Ba3TiS5(001)/SnO(001) heterojunction / r²SCAN+rVV10 with HSE06 band edges / hole barrier from Ba3TiS5 into SnO: -1.39 eV / electron barrier from SnO into Ba3TiS5: 0.57 eV
Co3Ag2Cu2 in I4mm / HSE06 / computed bandgap: 0.00 eV
Mo4MnSi3 in I4/mcm / r2SCAN / formation energy from the elements: -0.41 eV atom⁻¹
hexagonal CdS(10-10)/CdCN2(01-12) heterojunction / r²SCAN+rVV10 with HSE06 band edges / hole barrier from CdS into CdCN2: -0.265 eV / electron barrier from CdCN2 into CdS: -1.67 eV